DFT results

In2Se5 [C2/m], Ca on In's site; the study of a defect (r2SCAN+rVV10, along one configuration coordinate); full width at half height of the defect luminescence band at 300 K 0.27 eV; Huang–Rhys parameter S of the defect center 10.4